We ran G₀W₀@HSE06 with spin-orbit coupling on CdGa6GeAs8 (F-43m) (start: HSE06) and found that its energy margin of the topological classification (G0W0) is 0.30 eV, its signed inversion gap at the G0W0 level (negative when bands are inverted) is -0.30 eV and its lasting inversion energy E_inv at the G_0W_0 level is -0.30 eV. We ran HSE on an O_C-Vac_C pair in 4H-SiC (P6₃mc) and found that its binding energy of the complex (O_C[2+] + Vac_C[2+] → (O_C-Vac_C)[4+], positive means attraction) is -1.59 eV, its binding energy of the complex (O_C[2+] + Vac_C[0] → (O_C-Vac_C)[2+], positive means attraction) is 1.27 eV, its binding energy of the complex (O_C[+] + Vac_C[0] → (O_C-Vac_C)[+], positive means attraction) is 2.10 eV, its binding energy of the complex (O_C[0] + Vac_C[0] → (O_C-Vac_C)[0], positive means attraction) is 2.74 eV and its binding energy of the complex (O_C[0] + Vac_C[−] → (O_C-Vac_C)[−], positive means attraction) is 2.44 eV.